Calculated properties

formula & symmetry & functional & result \\
\hline
kotulskite (palladium monotelluride) & P6$_3$/mmc & DFT (PBE) & unit cell volume (Z = 2) 87.94 Å³; volume per atom 21.98 Å³ \\
Mg$_3$Rh$_2$Ir & Cmmm & PET-OMat-S (machine-learned potential) & cell volume (12 atoms) 182.4 Å³ \\